DFT results

AuPdCuSn in I-4m2 was studied in r2SCAN, where its cell volume V equals 130.4 Å³ and its number of atoms in the cell equals 8.